When LaNbO4(110)/TiNb3O6(11-20) is calculated with r²SCAN+rVV10, the work of separation is 0.95 J/m², the shortest distance across is 2.15 Å and the interface dipole is -1.38 eV.
When Rb2CuAsO4 (P21/m) is calculated with DFT-r2SCAN, the mean Bader basin volume (Rb) is 26.5 Å³, the mean Bader basin volume (Cu) is 19.8 Å³, the mean Bader basin volume (As) is 7.9 Å³ and the mean Bader basin volume (O) is 17.6 Å³.
When HfZrSbAs (P63mc) is calculated with DFT-r2SCAN, the unscreened plasma energy of free electrons is 2.52 eV, the least unscreened plasma energy over polarisations is 2.17 eV, the lowest plasmon is 18.19 eV, the sunlight absorbed by an opaque piece is 48 %, the daylight through a 10 nm film is 27 % and the width of hyperbolic range is 0.00 eV.
When CoGe2Pt2Ti (P-6m2) (pressure: 6 GPa) is calculated with DFT-HSE06, the density of states within about 0.2 eV of the Fermi level is 0.352 states/eV per atom, the spin polarisation near the Fermi level is 7.22 % and the largest spin moment on one atom is 1.900 μB.
We ran DFT-PBEsol on Ba2HgO3 (C2/c) and found that its mean electron mass is 0.48 m_e.
When the lithium interstitial (Li_i) in O9Se2V2 (P2_1/c) is calculated with r²SCAN+rVV10 with HSE06 band edges (remark: further charges may be stable), the unpaired electrons (charge +1) is 0.00 and the unpaired electrons (charge 0) is 1.
We ran HSE06 + spin-orbit coupling on conduction electrons in AgAsF6Se3 (C2/m) and found that its Seebeck coefficient at 600 K (doping 1e+18 per cm³) is -669 μV/K, its Seebeck coefficient at 600 K (doping 1e+19 per cm³) is -471 μV/K, its Seebeck coefficient at 600 K (doping 1e+20 per cm³) is -276 μV/K and its Seebeck coefficient at 600 K (doping 1e+21 per cm³) is -104 μV/K.
We ran r²SCAN+rVV10 on ScGe(001)/AlSb(110), fit 2 and found that its shortest distance across is 2.47 Å and its interface dipole is -0.786 eV.
We ran DFT-r2SCAN on Zr4C3O (Pm-3m) and found that its volume is 12.8 Å³/atom.
We ran DFT-r2SCAN on CoIr6V (P4/mmm) and found that its mean Bader basin volume (V) is 8.4 Å³, its mean Bader basin volume (Co) is 9.3 Å³ and its mean Bader basin volume (Ir) is 15.3 Å³.
When caesium peroxide (Immm) is calculated with r²SCAN+rVV10, the vibrational free energy (50 K) is 34 meV/atom, the vibrational free energy (100 K) is 27 meV/atom, the vibrational free energy (200 K) is 3 meV/atom, the vibrational free energy (298 K) is -32 meV/atom, the vibrational free energy (600 K) is -182 meV/atom and the vibrational free energy (1000 K) is -438 meV/atom.
We ran DFT-PBEsol on BHf2Te (R-3m) and found that its calculated band gap is 0.00 eV.
We ran rev-vdW-DF2 on BrILa2Pt2 (C2/m) and found that its hole mass (harmonic mean over directions) is 0.675 m_e and its energy of mixing from LaPtI and LaPtBr in the P-3m1 structure is 1.312 meV/atom.
When a sheet of NbS2 (P-6m2) (4 layers) is calculated with vdW-DF-C09, the work function is 6.11 eV.
We ran HISS on ZrTaRu2 (P4/mmm) and found that its density of states within about 0.2 eV of the Fermi level is 0.594 states/eV per atom and its mean Fermi velocity is 4.473 10⁵ m/s.
We ran DFT-HSE06 on molybdenum(V) oxide (C2/c) and found that its calculated least direct gap is 1.34 eV and its density is 4.30 g/cm³.
We ran DFT-r2SCAN on the (101) face of Cu3Ti2 (P4/nmm) (half a plane of Cu termination above TiCu) and found that its surface energy is 2.38 J/m2.
We ran r²SCAN+U on the (001) face of Ba2MnO6Ta (I4/mmm) (MnTaO4 termination above O, from the bulk band edges) and found that its surface electron affinity is 4.59 eV.
When C14H14O2S2 (P-1) is calculated with r²SCAN+rVV10, the electrons per atom (filled shells, C 2p) is 2.8, the band centre from the valence band top (filled shells, C 2p) is -5.46 eV, the electrons per atom (filled shells, H 1s) is 0.6, the band centre from the valence band top (filled shells, H 1s) is -5.82 eV, the electrons per atom (filled shells, O 2p) is 4.2 and the band centre from the valence band top (filled shells, O 2p) is -6.06 eV.
When As2CrZr (P-3m1) is calculated with DFT-r2SCAN, the field gradient Vzz (Zr) is -6.94 ×10²¹ V/m², the field gradient's asymmetry (Zr) is 0.00, the quadrupole coupling size (Zr) is 29.5 MHz, the highest NQR line (Zr) is 8.86 MHz, the field gradient Vzz (Cr) is -1.50 ×10²¹ V/m² and the field gradient's asymmetry (Cr) is 0.00.
We ran DFT-r2SCAN on CaN6Y2Zr3 (C2/m) and found that its volume is 13.1 Å³/atom.
We ran r²SCAN+U on O4VW (P-1) and found that its mean electron mass is 2.40 m_e.
We ran DFT-r2SCAN on Ga2N4SnZn (Pmn2_1) (temperature: 300) and found that its lattice thermal conductivity in its best direction at 300 K by the Boltzmann equation in r2SCAN is 70.23 W/(m K), its mean lattice thermal conductivity with one isotope of each element at 300 K by the Boltzmann equation in r2SCAN is 74.79 W/(m K), its share of the heat-carrying phonons' scattering that is by four-phonon collisions at 300 K by the Boltzmann equation in r2SCAN is 4.0 %, its free path beyond which half of the heat is carried at 300 K by the Boltzmann equation in r2SCAN is 428.4 nm, its lattice thermal conductivity along a at 300 K by the Boltzmann equation in r2SCAN is 68.01 W/(m K) and its lattice thermal conductivity along b at 300 K by the Boltzmann equation in r2SCAN is 62.37 W/(m K).
We ran DFT-r2SCAN on C-type thulium pyrosilicate (at a temperature of 300 K) and found that its lattice thermal conductivity within one 100 nm grain (a) is 6.9 W/(m K), its lattice thermal conductivity within one 100 nm grain (b) is 3.7 W/(m K) and its lattice thermal conductivity within one 100 nm grain (c) is 5.2 W/(m K).
We ran DFT-r2SCAN on GeLiPaS4 (Imma) and found that its distance to the next valence band is 0.02 eV.
When C7H14O6P2 (C2/c) is calculated with r²SCAN+rVV10, the distance to the next valence band is 0.00 eV.
When AlCdCrS4 (P4_122) is calculated with DFT-r2SCAN, the nearest neighbours (Al–S) is 2.42 Å, the nearest neighbours (Cr–S) is 2.43 Å and the nearest neighbours (Cd–S) is 2.49 Å.
We ran r²SCAN+U on IrMnO8Rh2 (Cmmm) and found that its states at the Fermi level per eV per atom of its element (Mn 3d) is 0.078, its states at the Fermi level per eV per atom of its element (Rh 4d) is 0.68, its states at the Fermi level per eV per atom of its element (Ir 5d) is 0.60 and its states at the Fermi level per eV per atom of its element (O 2p) is 0.23.
When Ca3In2O12Si3 garnet is calculated with DFT-r2SCAN, the shear modulus is 71 GPa and the Young's modulus is 183 GPa.
When F9MgNi2Tl3 (P-3m1) is calculated with r²SCAN+U, the hole mass (in the ab plane) is 1.9 m_e and the hole mass (along c) is 1.9 m_e.
We ran r²SCAN with HSE06 band edges on a calcium interstitial (Ca_i) in calcium difluoride (Fm-3m) and found that its emission width at 300 K (hole capture at charge +1) is 0.62 eV.
When Yb on Zr's site in amorphous ZrO2 (mean over sites) is calculated with DFT-r2SCAN (remark: the same calculation in HSE06 failed its lab check; a learned potential made the glass), the transition level above valence band (0/-1) is 0.35 eV and the transition level above valence band (-1/-2) is 3.24 eV.